Task: estimate the DFT (PBEsol) result for monoclinic CuHfZr (space group C2/m).
Answer: unit cell volume (Z = 4) 221.7 Å³ and volume per atom 18.47 Å³

Q: What does DFT (PBE) give for tetragonal CuAl3 (space group P4/mmm)?
A: The unit cell volume is 60.31 Å³, the number of formula units Z is 1 and the volume per atom is 15.08 Å³.

Task: estimate the r2SCAN+rVV10 result for monoclinic HTeSe2 (space group C2/m).
Answer: unit cell volume (16 atoms) 389.1 Å³

Task: estimate the SCAN result for cubic RuCo (space group Pm-3m) (remark: doubtful).
Answer: unit cell volume 24.83 Å³ and number of atoms in the cell 2